Crystal  Case  Method  Remark  Result
Al$_2$HfO$_5$ glass  aluminum-on-hafnium antisite defect ($\mathrm{Al_{Hf}}$)  HSE06  this method failed its lab check; a learned potential made the glass; the carrier often lies away from the defect  CTL standard deviation across sites, (0/-1), relative to E$_{VBM}$ 0.15 eV
Al$_3$NO$_3$ glass  fluorine incorporated on the nitrogen site ($\mathrm{F_{N}}$)  HSE06  this method failed its lab check in oxides; a learned potential made the glass; the carrier often lies away from the defect  CTL standard deviation across sites, (0/-1), relative to E$_{VBM}$ 0.26 eV
LaAlO$_3$ glass  tantalum incorporated on the lanthanum site ($\mathrm{Ta_{La}}$)  HSE06  this method failed its lab check; a learned potential made the glass  CTL standard deviation across sites, (+2/+1), relative to E$_{VBM}$ 0.23 eV; CTL standard deviation across sites, (+1/0), relative to E$_{VBM}$ 0.53 eV; CTL standard deviation across sites, (0/-1), relative to E$_{VBM}$ 0.20 eV; CTL standard deviation across sites, (+2/0), relative to E$_{VBM}$ 0.36 eV; CTL standard deviation across sites, (+1/-1), relative to E$_{VBM}$ 0.31 eV
SiO$_2$ glass  strontium incorporated on the silicon site ($\mathrm{Sr_{Si}}$)  HSE06  this method failed its lab check; a learned potential made the glass; HSE06 spreads holes too much in silica  CTL standard deviation across sites, (-1/-2), relative to E$_{VBM}$ 0.52 eV
ZrSiO$_4$ glass  oxygen monovacancy ($\mathrm{V_{O}}$)  HSE06  this method failed its lab check; a learned potential made the glass  CTL standard deviation across sites, (+2/+1), relative to E$_{VBM}$ 0.40 eV; CTL standard deviation across sites, (+1/0), relative to E$_{VBM}$ 0.43 eV; CTL standard deviation across sites, (0/-1), relative to E$_{VBM}$ 0.21 eV; CTL standard deviation across sites, (-1/-2), relative to E$_{VBM}$ 0.42 eV; CTL standard deviation across sites, (+2/0), relative to E$_{VBM}$ 0.32 eV
ZrO$_2$ glass  bromine incorporated on the oxygen site ($\mathrm{Br_{O}}$)  HSE06  this method failed its lab check; a learned potential made the glass  CTL standard deviation across sites, (+1/0), relative to E$_{VBM}$ 0.30 eV; CTL standard deviation across sites, (0/-1), relative to E$_{VBM}$ 0.49 eV
Ga$_2$O$_3$ glass  niobium incorporated on the gallium site ($\mathrm{Nb_{Ga}}$)  HSE06  this method failed its lab check; a learned potential made the glass  CTL standard deviation across sites, (+2/+1), relative to E$_{VBM}$ 0.30 eV; CTL standard deviation across sites, (+2/0), relative to E$_{VBM}$ 0.22 eV
La$_2$Si$_2$O$_7$ glass  tin incorporated on the silicon site ($\mathrm{Sn_{Si}}$)  HSE06  this method failed its lab check; a learned potential made the glass; the carrier often lies away from the defect  CTL standard deviation across sites, (+1/0), relative to E$_{VBM}$ 0.37 eV
amorphous La2O3  C on O's site  HSE06  this method failed its lab check; a learned potential made the glass  CTL standard deviation across sites, (+2/+1), relative to E$_{VBM}$ 0.06 eV; CTL standard deviation across sites, (+1/0), relative to E$_{VBM}$ 0.15 eV; CTL standard deviation across sites, (-1/-2), relative to E$_{VBM}$ 0.15 eV; CTL standard deviation across sites, (+1/-1), relative to E$_{VBM}$ 0.21 eV; CTL standard deviation across sites, (0/-2), relative to E$_{VBM}$ 0.24 eV; CTL standard deviation across sites, (+1/-2), relative to E$_{VBM}$ 0.17 eV
amorphous Si2N2O  holes trapped by the film itself  HSE06  this method failed its lab check in oxides; a learned potential made the glass; often metastable  CTL standard deviation across sites, (+2/+1), relative to E$_{VBM}$ 0.58 eV
amorphous Si3N4  Ti on Si's site  HSE06  this method failed its lab check in oxides; a learned potential made the glass; the carrier often lies away from the defect  CTL standard deviation across sites, (+1/0), relative to E$_{VBM}$ 0.17 eV; CTL standard deviation across sites, (-1/-2), relative to E$_{VBM}$ 0.38 eV; CTL standard deviation across sites, (0/-2), relative to E$_{VBM}$ 0.26 eV
TiO$_2$ glass  sulfur incorporated on the titanium site ($\mathrm{S_{Ti}}$)  HSE06  this method failed its lab check; a learned potential made the glass; the carrier often lies away from the defect  CTL standard deviation across sites, (+2/+1), relative to E$_{VBM}$ 0.09 eV; CTL standard deviation across sites, (+1/0), relative to E$_{VBM}$ 0.28 eV; CTL standard deviation across sites, (0/-1), relative to E$_{VBM}$ 0.17 eV
Nb$_2$O$_5$ glass  hafnium incorporated on the niobium site ($\mathrm{Hf_{Nb}}$)  HSE06  this method failed its lab check; a learned potential made the glass; the carrier often lies away from the defect  CTL standard deviation across sites, (-1/-2), relative to E$_{VBM}$ 0.11 eV